| crystal | space group | theory | remark | result |
|---|---|---|---|---|
| barium tin oxide | R-3c | hybrid DFT (HSE06) | doubtful | volume of the unit cell (hexagonal axes) 420.2 Å³; number of formula units Z 6 |
| Ti3CoPd2Ge3 | Amm2 | DFT-PBEsol | - | volume of the unit cell (Z = 2) 262.6 Å³ |
| hcp Ge | P63/mmc | DFT-PBEsol | - | volume of the unit cell 36.57 Å³; number of atoms in the cell 2; volume per atom 18.28 Å³ |
| KInBr2 | P-3m1 | PET-MAD-S 1.6 (machine-learned potential) | - | volume of the unit cell 145.2 Å³; number of atoms in the cell 4; volume per atom 36.30 Å³ |
| Y2NiZn | Amm2 | hybrid DFT (HSE06) | - | volume of the unit cell (Z = 2) 176.7 Å³ |
| Ni2GaAl | Fm-3m | DFT (r2SCAN) | - | volume of the unit cell (16 atoms) 188.8 Å³ |
| AlB5P6 | Amm2 | GFN1-xTB (tight binding) | - | volume of the unit cell 436.6 Å³; number of formula units Z 2 |
| Ba9Nb10O30 | P-1 | hybrid DFT (HSE06) | - | volume of the unit cell (Z = 1) 671.3 Å³ |
| Na3LiBr4 | Pm-3m | PET-OMAD-S (machine-learned potential) | - | volume of the unit cell 197.8 Å³; number of formula units Z 1 |
| Ga4AlN3P2 | R3m | MACE-MPA-0 (machine-learned potential) | - | volume of the unit cell (hexagonal axes, 30 atoms) 440.7 Å³; volume per atom 14.69 Å³ |
| φ-AgIn2 | I4/mcm | optB88-vdW | - | volume of the unit cell (12 atoms) 280.0 Å³ |
| Mg5Zn3S6SeTe | Cm | DFT-PBE | - | volume of the unit cell 771.0 Å³; number of formula units Z 2 |
| Hf2ZrO6 | P-3m1 | DFT (r2SCAN) | - | volume of the unit cell 97.66 Å³; number of atoms in the cell 9 |
| CaHg2ZnS4 | P3m1 | DFT (r2SCAN) | - | volume of the unit cell (8 atoms) 204.1 Å³ |
| YMgAl | P-62m | DFT-PBEsol | - | volume of the unit cell 205.3 Å³; number of formula units Z 3; volume per atom 22.82 Å³ |
| LuAuO2 | P63/mmc | DFT (r2SCAN) | - | volume of the unit cell 125.0 Å³; number of atoms in the cell 8 |
| caesium chromate | Pnma | DFT (r2SCAN) | - | volume of the unit cell (Z = 4) 599.2 Å³ |
| LaPd2Si2 | I4/mmm | DFT (r2SCAN) | - | volume of the unit cell (10 atoms) 182.9 Å³ |
| XA-type Co2FeAl | - | DFT (r2SCAN) | - | volume of the unit cell 185.4 Å³; number of formula units Z 4 |
| CsLiSO4 | Pnma | r2SCAN0 | - | volume of the unit cell (Z = 4) 444.9 Å³ |
| nitrogen(III) fluoride | R3m | r2SCAN+rVV10 | - | volume of the unit cell (hexagonal axes, 12 atoms) 171.0 Å³; volume per atom 14.25 Å³ |
| Cu4ZnCdSi2S4Se4 | P1 | DFT-PBEsol | - | volume of the unit cell 315.2 Å³; number of formula units Z 1; volume per atom 19.70 Å³ |
| LaInBi | I4_1md | DFT-PBE | - | volume of the unit cell (Z = 4) 399.9 Å³; volume per atom 33.32 Å³ |
| dihafnium sulfide | P6_3/mmc | DFT (r2SCAN) | - | volume of the unit cell 115.9 Å³; number of atoms in the cell 6 |